First-principles data

r²SCAN run on TbReB4 (Pbam, No. 55) finished: mean Bader charge on terbium atoms = 1.66 e, mean Bader charge on rhenium atoms = 0.35 e, mean Bader charge on boron atoms = -0.50 e